DFT results

1. MnRhIr2 (space group I-4m2): DFT-r2SCAN average Bader volume of Mn 9.3 Å3, average Bader volume of Rh 14.0 Å3, average Bader volume of Ir 16.1 Å3
2. Hf₄Al₂CF (space group P3̄m1): DFT-PBEsol ΔHf -0.77 eV/atom
3. C2/m NbSb2(20-1) on C2/m Sb2AsS2(20-1): r2SCAN+rVV10 with HSE06 band edges (remark: this method failed a lab check: a barrier's change between two metals on one substrate) Ec − EF at the interface 0.574 eV, EF − Ev at the interface 0.0321 eV
4. Mg₆NiO₈ (space group Fm3̄m): PBEsol+DMFT largest long-lived d-shell local moment in the paramagnetic state 0.035 Bohr magnetons, maximum instantaneous local moment of a d shell 1.166 Bohr magnetons
5. La₂MnZrS₆ (space group P2₁/c): DFT-r2SCAN shear modulus G 33.8 GPa, E 88.2 GPa, lateral contraction ratio ν 0.30, D_calc 4.51 g cm⁻³, bulk modulus of elasticity 74.0 GPa, universal elastic anisotropy index 0.25
6. TlAuH₂Cl₈ (space group P1̄): r2SCAN+rVV10 gravimetric heat capacity at constant volume (298 K) 0.369 J/(g K)
7. ordered BaSe₀.₂₅Te₀.₇₅ (space group Pmmm), -0.8% biaxial strain in the (001) plane: DFT-PBEsol ε(0) 13.7
8. sulvanite-type copper vanadium telluride (space group P4̄3m): r2SCAN+rVV10 and r2SCAN strongest infrared line wavenumber 98 cm^-1, intensity of the strongest IR band 80.3 km/mol, total infrared intensity 139 km/mol, highest LO frequency of the IR-active modes 295 cm^-1
9. Mg₂TaN₃ (space group C2/m), Al_Mg, site 2d at 0 0.5 0.5, in the growth that favours it most: r2SCAN with HSE06 band edges ΔHf (EF = E_VBM + Eg/2) 0.03 eV
10. BaMgIrIn2 (space group P4/mmm): DFT-r2SCAN average Ba Bader charge 1.07 e, average Mg Bader charge 1.36 e, average Ir Bader charge -2.36 e, average In Bader charge -0.04 e
11. Cu2HgSiS4 (space group Pmn21), Li on Hg's site: r2SCAN with HSE06 band edges ε(0/−1) − Ev 0.07 eV, Ec − ε(0/−1) 1.57 eV
12. P-31m SrSb2O6(11-20) on Pnma YCrO3(110): r2SCAN+rVV10 with HSE06 band edges band offset VBM(SrSb₂O₆) − VBM(YCrO₃) -1.93 eV, band offset CBM(SrSb₂O₆) − CBM(YCrO₃) -1.51 eV